DFT results

At the GGA-PBEsol level, Ba2ZrTiO6 in Fm-3m shows a conventional cell volume of 542.1 Å³ and a number of atoms in the cell of 40.

At the GGA-PBE level, zinc germanium dinitride (ZnGeN2) in P3m1 shows a cell volume (Z = 1) of 48.42 Å³.

At the PET-OMAD-S (machine-learned potential) level, Li2MgSnSe3S in P1 shows a unit cell volume of 195.5 Å³ and a number of atoms in the cell of 8.

At the SCAN+rVV10 level, caesium hexachloroniobate(V) (CsNbCl6) in R-3m shows a unit cell volume (hexagonal axes, Z = 3) of 736.1 Å³ and a volume per atom of 30.67 Å³.

According to r2SCAN+rVV10, Na3BiPu2Se6 in C2/m has a cell volume V (Z = 2) of 634.1 Å³.

At the HSE06 hybrid DFT level, barium disulfide (BaS2) in Immm shows a unit-cell volume of 183.0 Å³ and a number of formula units Z of 2.

According to SevenNet-l3i5 (machine-learned potential), YAlN2 in I41/amd has a unit cell volume (Z = 4) of 192.6 Å³.

At the SevenNet-l3i5 (machine-learned potential) level, AgPO3 in R-3c shows a conventional cell volume (hexagonal axes, Z = 6) of 282.1 Å³ and a volume per atom of 9.404 Å³.

According to r2SCAN+rVV10, TlGe3SbTe5 in R3m has a conventional cell volume (hexagonal axes, 30 atoms) of 882.3 Å³ and a volume per atom of 29.41 Å³.

At the MS0 level, yttrium diselenide (YSe2) in P-1 shows a volume of the conventional unit cell (6 atoms) of 161.2 Å³.

At the DFT-LDA level, KLiSe in P4/nmm shows a unit cell volume (6 atoms) of 135.3 Å³ and a volume per atom of 22.54 Å³.

At the SG4 level, Mo3Pb in Pm-3n shows a conventional cell volume (Z = 2) of 134.3 Å³.

According to HSE06 hybrid DFT, Cs12Hg11GeSb12Se36 in Cm has a unit cell volume (144 atoms) of 4975 Å³ and a volume per atom of 34.55 Å³.

At the GGA-PBEsol level, Al3Ga2As5 in Imm2 shows a unit cell volume of 455.6 Å³ and a number of formula units Z of 2.

At the r2SCAN meta-GGA level, Ca2TiPb3O10 in P-1 shows a cell volume (Z = 1) of 221.0 Å³.

At the rev-vdW-DF2 level, GeHf4S7Se3 in P3m1 shows a unit cell volume of 335.4 Å³ and a number of atoms in the cell of 15.